First-principles data

Task: estimate the DFT-r2SCAN result for hexagonal Ba₂Cu₆As₃ (barium copper arsenide) (#189).
Answer: small-sphere absorption in water over the 400–700 nm range 16 μm²/μm³ and small-sphere absorption in water over the 700–1350 nm range 4.1 μm²/μm³